When C₁₂H₁₈O₅ in P1̄, triclinic is calculated with r2SCAN+rVV10, the average Bader charge of C is 0.30 e, the average Bader charge of H is 0.06 e and the average Bader charge of O is -0.95 e.
When Rb₂NaMgBr₅ in Cmc2₁, orthorhombic is calculated with r2SCAN+rVV10, the average Bader charge of Rb is 0.84 e, the average Bader charge of Na is 0.86 e, the average Bader charge of Mg is 1.72 e and the average Bader charge of Br is -0.85 e.
We ran r2SCAN+rVV10 on Na₂MgI₂Br₂ in Cmmm, orthorhombic and found that its average Bader charge of Na is 0.87 e, its average Bader charge of Mg is 1.69 e, its average Bader charge of I is -0.84 e and its average Bader charge of Br is -0.88 e.
We ran r2SCAN+rVV10 on C8H4Cl12CuN6 in P-1 and found that its average Bader charge of Cu is 1.11 e, its average Bader charge of C is 0.87 e, its average Bader charge of N is -1.29 e, its average Bader charge of H is 0.42 e and its average Bader charge of Cl is -0.16 e.
When ScGaAl in P6₃/mmc, hexagonal is calculated with r2SCAN, the average Bader charge of Sc is 1.36 e, the average Bader charge of Ga is -2.03 e and the average Bader charge of Al is 0.67 e.
When NdRh4B4 in P42/nmc is calculated with r2SCAN, the average Bader charge of Nd is 1.70 e, the average Bader charge of Rh is -0.30 e and the average Bader charge of B is -0.13 e.
We ran r2SCAN on LuGaTeO₆ in P312, trigonal and found that its average Bader charge of Lu is 2.33 e, its average Bader charge of Ga is 2.02 e, its average Bader charge of Te is 3.46 e and its average Bader charge of O is -1.30 e.
We ran r2SCAN on BaAuGa₂Sn in I4mm, tetragonal and found that its average Bader charge of Ba is 1.28 e, its average Bader charge of Au is -1.08 e, its average Bader charge of Ga is 0.10 e and its average Bader charge of Sn is -0.40 e.
We ran r2SCAN on NdAg2Si2 in I4/mmm and found that its average Bader charge of Nd is 1.57 e, its average Bader charge of Ag is -0.37 e and its average Bader charge of Si is -0.42 e.
We ran r2SCAN on Eu₂(HPO₃)₃ in P1̄, triclinic and found that its average Bader charge of Eu is 2.25 e, its average Bader charge of H is -0.58 e, its average Bader charge of P is 3.67 e and its average Bader charge of O is -1.53 e.
We ran r2SCAN on NiRh₃Ga₄ in Fmmm, orthorhombic and found that its average Bader charge of Ni is -0.19 e, its average Bader charge of Rh is -0.72 e and its average Bader charge of Ga is 0.59 e.
When Sr2Ni3RhAs4 in P-4m2 is calculated with r2SCAN, the average Bader charge of Sr is 1.38 e, the average Bader charge of Ni is -0.06 e, the average Bader charge of Rh is -0.40 e and the average Bader charge of As is -0.55 e.
When Sr₂IrInC in P4/mmm, tetragonal is calculated with r2SCAN, the average Bader charge of Sr is 1.35 e, the average Bader charge of Ir is -0.72 e, the average Bader charge of In is -0.81 e and the average Bader charge of C is -1.17 e.
We ran r2SCAN+rVV10 on AgAuTeSe₃ in P2₁/m, monoclinic and found that its average Bader charge of Ag is 0.27 e, its average Bader charge of Au is -0.07 e, its average Bader charge of Te is 0.13 e and its average Bader charge of Se is -0.11 e.
We ran r2SCAN on PdTeO4 in Pbcn and found that its average Bader charge of Pd is 1.21 e, its average Bader charge of Te is 3.31 e and its average Bader charge of O is -1.13 e.
When Hg3BeTe4 in I-42m is calculated with r2SCAN+rVV10, the average Bader charge of Hg is 0.17 e, the average Bader charge of Be is 1.54 e and the average Bader charge of Te is -0.52 e.
We ran r2SCAN+rVV10 on Ba₄RhO in P2/m, monoclinic and found that its average Bader charge of Ba is 0.81 e, its average Bader charge of Rh is -1.79 e and its average Bader charge of O is -1.47 e.
We ran r2SCAN on Er₇Ni₂Te₂ in Imm2, orthorhombic and found that its average Bader charge of Er is 1.13 e, its average Bader charge of Ni is -2.39 e and its average Bader charge of Te is -1.57 e.
We ran r2SCAN on WNiP₈ in P3̄1c, trigonal and found that its average Bader charge of W is 1.10 e, its average Bader charge of Ni is 0.22 e and its average Bader charge of P is -0.17 e.
When Cs₂U₃HfO₁₂ in R3̄m, rhombohedral is calculated with r2SCAN, the average Bader charge of Cs is 0.92 e, the average Bader charge of U is 3.04 e, the average Bader charge of Hf is 2.76 e and the average Bader charge of O is -1.14 e.
When Sr₂NiPtIn₄ in Amm2, orthorhombic is calculated with r2SCAN, the average Bader charge of Sr is 1.35 e, the average Bader charge of Ni is -0.76 e, the average Bader charge of Pt is -1.48 e and the average Bader charge of In is -0.12 e.
When PdNb₂O₆ in C2/c, monoclinic is calculated with r2SCAN, the average Bader charge of Pd is 1.01 e, the average Bader charge of Nb is 2.87 e and the average Bader charge of O is -1.12 e.
We ran r2SCAN+rVV10 on C4H4O6Pb in P212121 and found that its average Bader charge of Pb is 1.55 e, its average Bader charge of H is 0.37 e, its average Bader charge of C is 1.12 e and its average Bader charge of O is -1.25 e.
When Ti3Nb2Ge3 in P63/mcm is calculated with r2SCAN, the average Bader charge of Ti is 1.20 e, the average Bader charge of Nb is 0.65 e and the average Bader charge of Ge is -1.64 e.